We ran r2SCAN+U on Mn2O3 (R-3, #148) and found that its Pugh's ductility index (B/G) is 2.45, its compressional wave velocity is 7.31 km/s, its transverse acoustic velocity is 3.76 km/s, its Debye-averaged speed of sound is 4.21 km/s, its T_D is 576 K and its minimum lattice thermal conductivity κ_min is 1.7 W m-1 K-1.